monoclinic AlTaN2O in No. 12
functional: SevenNet-l3i5 (machine-learned potential)
unit-cell volume: 240.8 Å³
number of formula units Z: 4
volume per atom: 12.04 Å³

rhombohedral SnSi4C5 in No. 160
functional: GFN1-xTB (tight binding)
unit cell volume (hexagonal axes): 349.5 Å³
number of formula units Z: 3
volume per atom: 11.65 Å³

hexagonal Cu5Ni in No. 187
functional: DFT-PBEsol
cell volume (6 atoms): 66.98 Å³

tetragonal WCrN2 in No. 107
functional: DFT-PBE
unit cell volume: 87.76 Å³
number of formula units Z: 2